When TcPbTl2Cl8 (space group P-1, triclinic) is calculated with HSE06, the calculated energy band gap is 2.30 eV.

We ran r2SCAN on BaMg5Si2 (space group Immm) and found that its volume-normalized absorption cross section of a small nanosphere in water (400–700 nm) is 11 μm²/μm³ and its volume-normalized absorption cross section of a small nanosphere in water (700–1350 nm) is 4.0 μm²/μm³.

When Ti20Ge9Sb3 (space group Pm) is calculated with r2SCAN, the Ti 3d PDOS at E_F (states/eV/Ti atom) is 0.99, the Ge 4s PDOS at E_F (states/eV/Ge atom) is 0.007, the Ge 4p PDOS at E_F (states/eV/Ge atom) is 0.068, the Sb 5s PDOS at E_F (states/eV/Sb atom) is 0.005 and the Sb 5p PDOS at E_F (states/eV/Sb atom) is 0.053.

When Sc6As3Se2S (space group C2/m) is calculated with r2SCAN, the bulk modulus B is 90 GPa.

We ran r²SCAN+rVV10 on GaPt (space group R-3m, rhombohedral) and found that its ρ is 12.81 g cm⁻³, its mean NN distance is 2.502 Å, its unit-cell parameter a is 4.086 Å, its length of lattice vector c is 14.24 Å and its ⟨d⟩ from the Ga site to its 7 NNs is 2.667 Å.

When the (101) surface of KMgP (space group P4/nmm) (ending in K over Mg, from the bulk band edges) is calculated with HSE06, the surface electron affinity is 0.54 eV.

When C11H13CuNO6 (space group P21) is calculated with r²SCAN+rVV10, the Pugh ratio (K/G) is 2.21, the longitudinal sound velocity is 4.18 km s⁻¹, the shear sound velocity is 2.22 km s⁻¹, the v_m is 2.48 km s⁻¹, the Debye temperature θ_D is 352 K and the minimum lattice thermal conductivity is 1.1 W/(m·K).

We ran HSE06 on Ba2Zn2In (space group C2/c) and found that its formation enthalpy is -0.29 eV/atom.